Computed values

| Compound | Symmetry | Functional | Remark | Result |
|---|---|---|---|---|
| AgC₆F₅ | Cmcm | r²SCAN+rVV10 | - | unit-cell volume (48 atoms) 600.0 Å³ |
| Ca6RhAu2 | P-62m | DFT-r2SCAN | - | unit-cell volume 244.4 Å³; number of atoms in the cell 9 |
| SrNb2O6 | C2/m | DFT-PBEsol | - | unit-cell volume 261.7 Å³; number of atoms in the cell 18 |
| Rh3Zn2Ga | Cmmm | DFT-r2SCAN | - | unit-cell volume 319.9 Å³; number of formula units Z 4 |
| PdIn | Pm-3m | LDA+SOC | - | unit-cell volume (2 atoms) 33.17 Å³; volume per atom 16.58 Å³ |
| Ca6SiGeO2 | Fm-3m | DFT-PBEsol | - | unit-cell volume (40 atoms) 815.0 Å³ |
| Li₂Zn₂GaSb | Pm | SevenNet-l3i5 (machine-learned potential) | - | unit-cell volume 335.1 Å³; number of formula units Z 3; volume per atom 18.62 Å³ |
| RbIr₂As₂ | I4/mmm | DFT-HSE06 | - | unit-cell volume (10 atoms) 226.9 Å³; volume per atom 22.69 Å³ |
| CaPtCuGe₂ | I4̄m2 | SevenNet-0 (machine-learned potential) | - | unit-cell volume (Z = 2) 185.2 Å³ |
| ZnPt₁₂O₁₆ | Fm3̄ | DFT-r2SCAN | - | unit-cell volume (116 atoms) 1427 Å³; volume per atom 12.30 Å³ |
| D0a Cu₃Al | - | EAM (force field) | doubtful: it relaxed to a cell whose proportions differ from the given one's by over 8% | unit-cell volume 93.56 Å³; number of formula units Z 2 |
| NiF3 | P312 | DFT-r2SCAN | - | unit-cell volume (Z = 2) 81.12 Å³; volume per atom 10.14 Å³ |
| NbAl | I4₁/amd | DFT-PBE | - | unit-cell volume 135.4 Å³; number of atoms in the cell 8; volume per atom 16.93 Å³ |
| At₂I | C2 | rVV10 | - | unit-cell volume (Z = 4) 546.7 Å³ |
| TaW3 | Ama2 | DFT-PBEsol | - | unit-cell volume (Z = 4) 260.3 Å³; volume per atom 16.27 Å³ |
| TiSSe | P3̄m1 | rVV10 | - | unit-cell volume (Z = 2) 126.8 Å³ |